First-principles data

Compound; Space group; Theory; Result
PdPt8Pb; I4/mmm; DFT-r2SCAN; "cell volume V 639.2 Å³; number of atoms in the cell 40; volume per atom 15.98 Å³"
MgTeO4; Cmmm; r2SCAN+rVV10; "cell volume V (12 atoms) 132.0 Å³; volume per atom 11.00 Å³"
VSi; Cmcm; DFT-r2SCAN; "cell volume V (8 atoms) 104.1 Å³; volume per atom 13.01 Å³"
La2O2Te; I4/mmm; PET-OMAD-S (machine-learned potential); cell volume V (Z = 2) 212.2 Å³
Gd2MnFeSi2; P-4m2; SevenNet-l3i5 (machine-learned potential); "cell volume V 109.7 Å³; number of atoms in the cell 6; volume per atom 18.29 Å³"
AgAl4; R-3m; optPBE-vdW; "cell volume V (hexagonal axes) 254.0 Å³; number of formula units Z 3"
MgCdSe2; Pna21; DFT-r2SCAN; "cell volume V (16 atoms) 440.5 Å³; volume per atom 27.53 Å³"
InGa3O6; P-1; r2SCANh; "cell volume V 226.2 Å³; number of formula units Z 2"